NaTl2Ni2F7 in I4/mmm, tetragonal; r²SCAN+U; Vzz(Ni): -1.93 ×10²¹ V/m²; ηQ(Ni): 0.00; modulus of the nickel nuclear quadrupole coupling e²Qq/h: 7.57 MHz; highest Ni NQR frequency: 3.79 MHz
SrNi2In5 in Immm, orthorhombic; r2SCAN; Vzz(Sr): 3.66 ×10²¹ V/m²; ηQ(Sr): 0.24; modulus of the strontium nuclear quadrupole coupling e²Qq/h: 27.0 MHz; highest Sr NQR frequency: 4.48 MHz; Vzz(Ni): 0.59 ×10²¹ V/m²; ηQ(Ni): 0.73
Na2Pd(SeO4)2 in P-1, triclinic; r2SCAN; bulk modulus: 31 GPa
K2Cd(CN)4 in Fd-3m, cubic; vdW-DF-cx; isotropic shear modulus: 2.83 GPa; isotropic Young's modulus: 7.99 GPa; isotropic Poisson's ratio: 0.413; C11: 19.9 GPa; C12: 13.1 GPa; C13: 13.1 GPa